Computed values

Task: estimate the DFT (r2SCAN) result for MgHf2Co3 [P4/mmm].
Answer: shear elastic modulus 70.9 GPa, E 176 GPa, transverse contraction ratio 0.24, density 10 g/cm³, bulk modulus under hydrostatic loading 112 GPa and elastic anisotropy index Aᵁ 0.06